First-principles data

formula, space group, functional, shear elastic modulus [GPa], elastic modulus [GPa]
Ca5VO6, C2/m, r2SCAN, 86, 211